Computed values

Cr2Ni9Al (P4/mmm) was studied in r2SCAN meta-GGA, where its K_0 equals 193 GPa.
Sc2Zr3In3 (Pmmm) was studied in r2SCAN meta-GGA, where its K_0 equals 84 GPa.
Within r2SCAN meta-GGA, Hf2TaInC2 (P6_3/mmc) is found to have a K_0 of 173 GPa.
Within r2SCAN meta-GGA, TiV3Mo3 (P-1) is found to have a K_0 of 192 GPa.
Y2ScAuC (P4/mmm) was studied in r2SCAN meta-GGA, where its K_0 equals 93 GPa.
Mg3Zr2Pt2 (R-3m) was studied in r2SCAN meta-GGA, where its K_0 equals 100 GPa.
HgBiAs (R3m) was studied in r²SCAN+rVV10, where its K_0 equals 21 GPa.
L12 FeNi3 (Pm-3m) was studied in r2SCAN meta-GGA, where its K_0 equals 210 GPa.
SrLaInO4 (Pca2_1) was studied in r2SCAN meta-GGA, where its K_0 equals 119 GPa.
GdHO (F-43m) was studied in r2SCAN meta-GGA, where its K_0 equals 128 GPa.
Within PET-MAD-S 1.6 (machine-learned potential), YSc4AlN6 (P2/m) is found to have a K_0 of 191 GPa.
Y3Mg3PtCu2 (P-62m) was studied in r2SCAN meta-GGA, where its K_0 equals 69 GPa.
Within DFT (PBEsol), Ca2SnTe2Se (C2/m) (remark: doubtful: it relaxed to a cell whose proportions differ from the given one's by over 8%) is found to have a K_0 of 45 GPa.
Sc2FeIn (P4/mmm) was studied in PET-OMat-S (machine-learned potential), where its K_0 equals 82 GPa.
Within HSE06+D3(BJ), ZrMoS3Te (P3m1) is found to have a K_0 of 64 GPa.
Within PET-OMat-S (machine-learned potential), V3WGa2C2 (P3m1) is found to have a K_0 of 175 GPa.